Computed values

monoclinic Li₄PbFeO₆ (space group C2) by r2SCAN+U (remark: has imaginary modes; without LO-TO splitting) → highest-frequency Γ mode without LO–TO splitting 598 cm-1